First-principles data

[VASP (PBE, k-mesh)] OV (q = 0) in 3C-SiC with 3 back C and strain components (−1%, −1%, −1%): zero-phonon line = 1.196 eV, Huang-Rhys factor S = 1.79, Stark dipole along z = -0.378 D